Ca$_{2}$PdPt$_{2}$Be in Pbcm by DFT-r2SCAN -> volume of the unit cell 415.2 Å³, number of atoms in the cell 24
InBN2 in Cm by DFT-PBEsol -> volume of the unit cell (Z = 4) 180.4 Å³
Fe$_{3}$MnPt$_{3}$Ni in P2/m by DFT-PBEsol -> volume of the unit cell (8 atoms) 104.2 Å³, volume per atom 13.02 Å³
La$_{2}$YTi$_{3}$O$_{9}$ in P$\bar{3}$m1 by DFT-PBE -> volume of the unit cell 182.5 Å³, number of formula units Z 1